DFT results

Formula	Space group	Case	Theory	Remark	Result
Mg2RuIrSn4	Amm2	193Ir Mössbauer spectrum	r2SCAN	-	δ(Ir) relative to metallic Ir -0.22 mm/s
Ba4AgAuO4F2	C2/m	-	HSE06	doubtful	reciprocal of the direction-averaged inverse hole effective mass 6.191 m_0
potassium beryllium chromium oxide (KBeCrO3)	P21/m	-	HSE06	-	theoretical VBM–CBM gap 4.87 eV
VSe2/monolayer MoSe2	-	-	r2SCAN+rVV10 with HSE06 band edges	this method failed a lab check: a barrier's change between two contacts, against spectra	electron barrier height 1.215 eV; hole barrier height 0.591 eV
Y2TeSe2(103) surface	Immm	-	r2SCAN+rVV10	-	γ_surf 0.59 J/m2
Mg3Au2Ga intermetallic	Immm	-	r2SCAN	-	spectral position of the reflectivity minimum 460 nm; reflectance at the local minimum of the reflection spectrum 70 %
lanthanum gallium iridium oxide (LaGaIrO6)	P-31c	-	r2SCAN	-	B_0 145 GPa
In4Se3S2	C2/m	at 300 K	r2SCAN+rVV10	metallic, and in good metals electrons carry most of the heat; the lattice part leaves out scattering by electrons, so may be too high	phonon thermal conductivity (κ_ph) 1.5 W/(m·K); lattice thermal conductivity κ_l in the absence of isotopic disorder 1.5 W/(m·K); κ_L at 100 nm grain size 1.2 W/(m·K); lattice contribution to the thermal diffusivity 0.92 mm²/s; isochoric volumetric heat capacity 1.63 MJ/(m³ K); heat-capacity-weighted mean anharmonic linewidth relative to frequency (%) 3.0
Sc4MgRhCu2	R-3m	-	r2SCAN	-	density of states at the Fermi level 0.72 per eV per atom
Zr2MnOs3	R-3m	-	r2SCAN	-	occupation n_4d per Zr atom 3.0; normalized first moment of the occupied Zr 4d projected density of states about E_F -2.57 eV; occupation n_3d per Mn atom 5.7; normalized first moment of the occupied Mn 3d projected density of states about E_F -2.69 eV; occupation n_5d per Os atom 7.0; normalized first moment of the occupied Os 5d projected density of states about E_F -3.27 eV
In2Te5(I)	Cc	-	r2SCAN+rVV10 and r2SCAN	signs depend on the cell's orientation	piezoelectric matrix element e31 (stress-charge form) -0.04 C/m2; piezoelectric matrix element e32 (stress-charge form) -0.02 C/m2; piezoelectric matrix element e33 (stress-charge form) 0.03 C/m2; piezoelectric matrix element e35 (stress-charge form) -0.08 C/m2
strontium lead tin chloride (SrPb2SnCl8)	Pmmm	-	r2SCAN+rVV10 shifted to the HSE06 gap	-	index of refraction for a-polarized light (589 nm) 2.09; n_b(589 nm) 2.10; n (E ∥ c, λ = 589 nm) 2.10